Simulation summary

Formula, Space group, Method, Remark, Result
FeIr₂Co, Pmmn, PBEsol+DMFT, -, Sommerfeld coefficient γ 34.136 mJ/(mol K²)
VCu, Pm3̄m, PBEsol+DMFT, -, Sommerfeld coefficient γ 7.782 mJ/(mol K²)
Ba₅Se₄S, Immm, r²SCAN+rVV10, -, heat capacity Cv at 50 K 128 J/(mol K); heat capacity Cv at 100 K 205 J/(mol K); heat capacity Cv at 200 K 237 J/(mol K); heat capacity Cv at 298 K 244 J/(mol K); heat capacity Cv at 600 K 248 J/(mol K); heat capacity Cv at 1000 K 249 J/(mol K)
Zr₅VAu₂, P4̄m2, r²SCAN, -, energy above the ground-state hull 31 meV atom⁻¹; cohesive energy (E_coh) 5.32 eV per atom; D(EF) 0.57 per eV per atom; bare electronic specific heat coefficient γ 10.72 mJ/(mol K²); density 9.35 g/cm3; formation energy with SOC -0.356 eV per atom
La₂Ni₄GeSb₃, P4̄m2, r²SCAN, -, energy above the ground-state hull 13 meV atom⁻¹; cohesive energy (E_coh) 4.55 eV per atom; D(EF) 0.49 per eV per atom; bare electronic specific heat coefficient γ 11.4 mJ/(mol K²); density 8.13 g/cm3; formation energy with SOC -0.748 eV per atom
Mg5NiCu4, P4/mmm, r²SCAN, -, energy above the ground-state hull 58 meV atom⁻¹; cohesive energy (E_coh) 2.94 eV per atom; D(EF) 0.35 per eV per atom; bare electronic specific heat coefficient γ 8.2 mJ/(mol K²); density 4.84 g/cm3
Mg16Al12Si, Cm, r²SCAN, -, energy above the ground-state hull 36 meV atom⁻¹; cohesive energy (E_coh) 2.59 eV per atom; D(EF) 0.37 per eV per atom; bare electronic specific heat coefficient γ 25.2 mJ/(mol K²); density 2.18 g/cm3
tetragonal yttrium dicarbide (YC2), -, r²SCAN, -, heat capacity Cv at 50 K 9.6 J/(mol K); heat capacity Cv at 100 K 24.3 J/(mol K); heat capacity Cv at 200 K 45.9 J/(mol K); heat capacity Cv at 298 K 55.5 J/(mol K); heat capacity Cv at 600 K 66.3 J/(mol K); heat capacity Cv at 1000 K 70.8 J/(mol K)
LuCuO₂, P6₃/mmc, r²SCAN, -, heat capacity Cv at 50 K 23.2 J/(mol K); heat capacity Cv at 100 K 42.8 J/(mol K); heat capacity Cv at 200 K 68.0 J/(mol K); heat capacity Cv at 298 K 81.2 J/(mol K); heat capacity Cv at 600 K 94.0 J/(mol K); heat capacity Cv at 1000 K 97.6 J/(mol K)
ZrVC, Cmmm, PBEsol+DMFT, -, Sommerfeld coefficient γ 5.502 mJ/(mol K²)
Ba2PdAg, P4/mmm, r²SCAN, -, energy above the ground-state hull 35 meV atom⁻¹; cohesive energy (E_coh) 3.15 eV per atom; D(EF) 0.54 per eV per atom; bare electronic specific heat coefficient γ 5.12 mJ/(mol K²); density 6.51 g/cm3
zinc metavanadate (ZnV2O6), P1̄, r²SCAN, -, heat capacity Cv at 50 K 21.6 J/(mol K); heat capacity Cv at 100 K 66.6 J/(mol K); heat capacity Cv at 200 K 129.6 J/(mol K); heat capacity Cv at 298 K 163.8 J/(mol K); heat capacity Cv at 600 K 203.4 J/(mol K); heat capacity Cv at 1000 K 216.0 J/(mol K)
Sc₂MnCuSi₄, Amm2, PBEsol+DMFT, -, Sommerfeld coefficient γ 13.664 mJ/(mol K²)
LaMnSi₃, I4mm, PBEsol+DMFT, -, Sommerfeld coefficient γ 6.795 mJ/(mol K²)
Ti₄MoIr₅, P4/mmm, r²SCAN, -, energy above the ground-state hull 93 meV atom⁻¹; cohesive energy (E_coh) 6.78 eV per atom; D(EF) 0.82 per eV per atom; bare electronic specific heat coefficient γ 19.3 mJ/(mol K²); density 13.97 g/cm3; formation energy with SOC -0.772 eV per atom
"a-Hf–Mg–Ti–Si–O (21.7 at.% Hf, 8.3 at.% Mg, 4.3 at.% Ti, 1.8 at.% Si and 63.9 at.% O)", -, r²SCAN+rVV10, a learned potential made the glass, vibrational entropy at room temperature 2.26 k_B per atom; ZPE 71.4 meV atom⁻¹